DFT results

Compound  Space group  Method  Result
Na$_{2}$BaH$_{3}$I  I4mm, #107  rev-vdW-DF2  net spin moment 0.00 μB/atom
yttrium indium nitride (Y$_{2}$InN$_{3}$)  P-3m1, #164  GGA-PBEsol  elastic stiffness c33 311.9 GPa; elastic stiffness c44 80.62 GPa; ν$_{H}$ 0.267; longitudinal wave speed c$_{L}$ in a polycrystal 6.643 km/s; speed of sound (shear waves, polycrystal) 3.746 km/s; Debye temperature derived from elastic moduli 519.0 K
Ta2CSi  Pmm2  r2SCAN meta-GGA  electronic density of states near the Fermi level (within about 0.2 eV) 0.521 states/eV per atom; ⟨v$_{F}$⟩ 3.385 10⁵ m/s; Drude ħω_p (rms average over x, y and z) 3.880 eV; direction-averaged ρλ 14.24 10⁻¹⁶ Ω m²
barium titanium tin oxide (Ba$_{2}$TiSnO$_{6}$)  R-3m, #166  r2SCAN with independent particles and G0W0's gap  high-frequency dielectric constant ε$_{∞}$ in the independent-particle approximation 4.38; reciprocal dispersive power 28.7; spread of the absorption onset energy E$_{onset}$ between polarisations 0.13 eV; linear absorption coefficient at a wavelength of 230 nm 23.34 per μm